According to HSE, In in place of Al or Ga at the interface of Al0.25Ga0.75As on GaAs(001) (1.56×10¹⁴ per cm²) has a dopant energy on the Ga sublattice deep inside GaAs, relative to the primary interface site of 0.03 eV, a site energy w.r.t. the main interface site (substituting for Ga, 1st GaAs atomic layer) of 0.01 eV, a relative energy (Ga site in the 2nd atomic layer of Al₀.₂₅Ga₀.₇₅As vs. main interface site) of 0.00 eV and a dopant energy on the Ga sublattice deep inside Al₀.₂₅Ga₀.₇₅As, relative to the primary interface site of 0.00 eV.

At the HSE level, MoTaC₂ (space group P-3m1, no. 164) shows a DOS near E_F (about ±0.4 eV) of 0.462 states/eV per atom.

At the r2SCAN with HSE06 band edges level, a Ga_Na center in β-sodium gallate (remark: further charges may be stable) shows a ZPL (h⁺ capture at q = +1) of 3.35 eV, a lattice reorganization energy λ (h⁺ capture, initial q = +1) of 0.76 eV, a mean phonon energy ħω for hole capture at q = +1 of 62 meV, a lower limit on the Huang–Rhys factor for hole capture by a center of charge +1 of 12.3, a classical activation barrier to radiationless hole capture at a centre of charge +1 of 2.22 eV and a PL peak position for radiative hole capture by the +1 charge state of 2.59 eV.

According to r²SCAN, ZnCo₇N₂ (space group Fm-3m, no. 225) has a volume per atom of 10 A^3/atom.

At the GGA-PBEsol level, zinc hexafluorostannate (ZnSnF₆) (space group Fm-3m, no. 225) shows a bulk modulus of 88 GPa.

According to PBEsol+DMFT, the (10-10) surface of PdNi2 (space group P-3m1) (4.5 Å film) has a maximum dynamically screened moment of a d shell in the paramagnetic state of 0.776 Bohr magnetons, a highest instantaneous on-site magnetic moment of the d electrons of 1.054 Bohr magnetons and a m*/m_band of 4.178.

At the r2SCAN+rVV10 level, PaS₂Cl (space group Cmcm, no. 63) shows a mean atoms-in-molecules (AIM) charge on Pa of 2.39 e, a mean atoms-in-molecules (AIM) charge on S of -0.89 e and a mean atoms-in-molecules (AIM) charge on Cl of -0.61 e.

According to GGA-PBEsol, Bi₂AlScO₆ (space group Cm, no. 8) has a volume per atom of 13 A^3/atom.

At the r2SCAN+U level, W₂CrAlO₈ (space group P2/c, no. 13) shows a magnitude of the spin contribution to the chromium magnetic moment in the presence of SOC of 2.42 Bohr magnetons and a magnitude of the spin contribution to the tungsten magnetic moment in the presence of SOC of 0.39 Bohr magnetons.

At the r²SCAN level, ZrRuRhPt (space group Pmmm) shows a plasma frequency of 5.85 eV, an RMS Fermi velocity of 4.77 ×10⁵ m/s, a ρ·λ of 7.61 ×10⁻¹⁶ Ω m², a plasma frequency along the direction where it is lowest of 5.54 eV, an ω_p,max of 6.22 eV and a ρ × λ (best axis) of 7.18 ×10⁻¹⁶ Ω m².

According to r2SCAN+U, K4Mn3F12 (space group I41/amd) has a formation energy per atom of -3.0 eV per atom.

At the vdW-DF3-opt2 level, In₂Au₃PdCa₂ (space group P3m1, no. 156) shows a calculated E_gap of 0.0 eV.

At the r²SCAN level, CrMnN₂ (space group I-42d, no. 122) shows a g(E_F) of 0.14 per eV per atom.

According to r²SCAN, BaScS2F (space group P4/mmm) has an electron polaron coupling constant α of 1.92, a polaron binding energy for electrons of 80 meV, a m*_pol (electron) of 0.64 m0, a hole polaron coupling constant (Froehlich alpha) of 2.19, a hole polaron binding energy of 91 meV and a hole polaron effective mass of 0.90 m0.

According to r2SCAN+rVV10, UScCsS₅ (space group Cmcm, no. 63) has a hole eff. mass (a direction) of 1.3 m0.

According to r2SCAN + spin-orbit coupling, AuCoSe₂ (space group R-3m, no. 166) (remark: The undoped crystal's own electrons and holes change the coefficient by 10 μV/K or more up to 10²⁰ per cm³ at 300 K, up to 10²⁰ at 600 K and up to 10²¹ at 900 K, and the second set's often at heavier doping and lower temperature too. Those values, of which some even have their sign reversed, hang on the overlap, and on giving electrons and holes the same relaxation time. r2SCAN can close a real gap. HSE06 gives these bands a gap of 0.36 eV) has an intrinsic Seebeck coefficient at 300 K of -67 μV K⁻¹, an intrinsic Seebeck coefficient at 600 K of -87 μV K⁻¹ and an intrinsic Seebeck coefficient at 900 K of -95 μV K⁻¹.